DFT results

We ran LDA on IrScAs (P-62m) and found that its unit cell volume (9 atoms) is 143.0 Å³. We ran LDA on Sc<sub>2</sub>C (P-3m1) and found that its unit-cell volume is 51.20 Å³, its number of formula units Z is 1 and its volume per atom is 17.07 Å³. When Co2Al5 (P63/mmc) is calculated with BEEF-vdW, the conventional cell volume is 387.5 Å³, the number of formula units Z is 4 and the volume per atom is 13.84 Å³. We ran HSE06+D3 on InYSe<sub>3</sub> (Cmc2<sub>1</sub>) and found that its unit cell volume (Z = 4) is 531.2 Å³. We ran PET-MAD-S 1.6 (machine-learned potential) on Pt3PdIn2 (P4/mmm) and found that its unit cell volume (Z = 1) is 100.4 Å³ and its volume per atom is 16.73 Å³. We ran PET-OMat-S (machine-learned potential) on AlZr<sub>2</sub>C MAX phase and found that its unit cell volume is 139.1 Å³ and its number of atoms in the cell is 8. When YbY15Pt16P16 (Fmm2) is calculated with r2SCAN, the unit cell volume (192 atoms) is 3654 Å³. When rocksalt SnS is calculated with PBEsol, the volume of the unit cell (8 atoms) is 189.1 Å³ and the volume per atom is 23.64 Å³.